Computed values

O<sub>i</sub> in β-gallium(III) oxide was studied in DFT (r2SCAN), where its metastable charge-state transition level (1-/0) referenced to the VBM equals 2.43 eV and its metastable charge-state transition level (2-/1-) referenced to the VBM equals 2.25 eV.